Q: What does r²SCAN give for NaCuSe$_{2}$ in Pnnm, No. 58?
A: The n-type DOS effective mass is 4.4 m₀, the effective density of states for electrons at T = 300 K is 2.3e+20 cm^-3, the energy offset of the second conduction band from the first is 0.00 eV, the m$_{h}$* is 1.6 m₀, the m$_{dh}$* is 2.6 m₀ and the effective valence band density of states (300 K) is 1.1e+20 cm^-3.

Task: estimate the r2SCAN+rVV10 result for Ag3BiCl7 in Cm.
Answer: n-type DOS effective mass 14 m₀, effective density of states for electrons at T = 300 K 1.3e+21 cm^-3, separation between the lowest conduction band and the next one of the same spin 2.72 eV, m$_{h}$* 26 m₀, m$_{dh}$* 14 m₀ and effective valence band density of states (300 K) 1.3e+21 cm^-3

Q: What does r²SCAN give for Sc$_{4}$Ti$_{3}$O$_{12}$ in P1, No. 1?
A: The n-type DOS effective mass is 4.2 m₀, the effective density of states for electrons at T = 300 K is 2.2e+20 cm^-3, the energy offset of the second conduction band from the first is 0.09 eV, the m$_{h}$* is 3.1 m₀, the m$_{dh}$* is 4.2 m₀ and the effective valence band density of states (300 K) is 2.2e+20 cm^-3.

Q: What does r²SCAN give for LiCaAl$_{3}$N$_{4}$ in I4$_{1}$/a, No. 88?
A: The n-type DOS effective mass is 0.69 m₀, the effective density of states for electrons at T = 300 K is 1.4e+19 cm^-3, the energy offset of the second conduction band from the first is 0.05 eV, the m$_{h}$* is 1.6 m₀, the m$_{dh}$* is 2.3 m₀ and the effective valence band density of states (300 K) is 8.8e+19 cm^-3.

Q: What does r2SCAN+rVV10 give for C$_{5}$H$_{5}$Br$_{5}$ in P2$_{1}$/c, No. 14?
A: The n-type DOS effective mass is 6.7 m₀, the effective density of states for electrons at T = 300 K is 4.3e+20 cm^-3, the energy offset of the second conduction band from the first is 0.00 eV, the m$_{h}$* is 5.5 m₀, the m$_{dh}$* is 7.0 m₀ and the effective valence band density of states (300 K) is 4.7e+20 cm^-3.

Q: What does r2SCAN+U give for MgCr$_{2}$Sb$_{2}$(PO$_{4}$)$_{4}$ in P$\bar{1}$, No. 2?
A: The n-type DOS effective mass is 2.4 m₀, the effective density of states for electrons at T = 300 K is 9.6e+19 cm^-3, the separation between the lowest conduction band and the next one of the same spin is 0.01 eV, the ΔE from CBM to opposite-spin CBM is 0.09 eV, the m$_{h}$* is 20 m₀ and the m$_{dh}$* is 10 m₀.

Task: estimate the r²SCAN result for K$_{2}$TaH$_{7}$ in C2/c, No. 15.
Answer: n-type DOS effective mass 8.8 m₀, effective density of states for electrons at T = 300 K 6.6e+20 cm^-3, energy offset of the second conduction band from the first 0.00 eV, m$_{h}$* 1.7 m₀, m$_{dh}$* 3.1 m₀ and effective valence band density of states (300 K) 1.4e+20 cm^-3

Task: estimate the r2SCAN+U result for FeScIn$_{2}$O$_{6}$ in R3, No. 146.
Answer: n-type DOS effective mass 4.9 m₀, effective density of states for electrons at T = 300 K 2.7e+20 cm^-3, separation between the lowest conduction band and the next one of the same spin 0.01 eV, m$_{h}$* 5.9 m₀, m$_{dh}$* 7.5 m₀ and effective valence band density of states (300 K) 5.1e+20 cm^-3

Task: estimate the r²SCAN result for Ba$_{3}$Pb(SO$_{4}$)$_{4}$ in Pm, No. 6.
Answer: n-type DOS effective mass 6.1 m₀, effective density of states for electrons at T = 300 K 3.8e+20 cm^-3, energy offset of the second conduction band from the first 0.39 eV, m$_{h}$* 19 m₀, m$_{dh}$* 14 m₀ and effective valence band density of states (300 K) 1.3e+21 cm^-3

Task: estimate the r2SCAN+rVV10 result for Ag$_{3}$AsSe$_{4}$ in Pmn2$_{1}$, No. 31.
Answer: n-type DOS effective mass 0.14 m₀, effective density of states for electrons at T = 300 K 1.4e+18 cm^-3, energy offset of the second conduction band from the first 0.55 eV, m$_{h}$* 1.1 m₀, m$_{dh}$* 2.4 m₀ and effective valence band density of states (300 K) 9.5e+19 cm^-3

Task: estimate the r²SCAN result for ordered Cd$_{0.5}$Zn$_{0.5}$O in Cmc2$_{1}$, No. 36.
Answer: n-type DOS effective mass 0.11 m₀, effective density of states for electrons at T = 300 K 9.5e+17 cm^-3, m$_{h}$* 1.1 m₀, m$_{dh}$* 1.9 m₀, effective valence band density of states (300 K) 6.7e+19 cm^-3 and energy separation between the two highest valence bands 0.04 eV

Task: estimate the r²SCAN result for Ag$_{3}$SbBr$_{2}$F$_{6}$ in C2/m, No. 12.
Answer: n-type DOS effective mass 0.45 m₀, effective density of states for electrons at T = 300 K 7.6e+18 cm^-3, energy offset of the second conduction band from the first 2.33 eV, m$_{h}$* 1.4 m₀, m$_{dh}$* 2.0 m₀ and effective valence band density of states (300 K) 7.1e+19 cm^-3